First-principles data

At the r2SCAN shifted to the HSE06 gap level, Rb2YPuO6 (Fm-3m) shows a refractive index at long wavelengths of 2.15, an electronic permittivity of 4.64, a refractive index at 589 nm of 2.30, a Abbe number of 8.5, an onset of direct absorption at 1 per μm of 3.11 eV and a calculated onset above band gap of 0.03 eV.

At the r2SCAN+rVV10 shifted to the HSE06 gap level, Cs$_3$UNp$_2$Se$_6$ (C2/m) shows a refractive index at 589 nm (at 21° from a) of 2.24, a refractive index at 589 nm (at 35° from c) of 2.32 and a refractive index at 589 nm (at 14° from b) of 2.50.

According to GGA-PBEsol, ordered Cd$_{0.4}$Mg$_{0.6}$S$_{0.2}$Te$_{0.8}$ (R3m) has an electron effective mass of 0.18 electron masses.

According to r2SCAN shifted to the HSE06 gap, Cm(IO$_3$)$_3$ (P2$_1$/c) has an onset of direct absorption at 1 per μm of 4.95 eV, a calculated onset above band gap of 0.11 eV, an onset of direct absorption at 10 per μm of 5.32 eV, a direct absorption at 589 nm of 0.00 per μm and an efficiency of an ideal solar cell 0.5 μm thick by direct absorption of 0.0 %.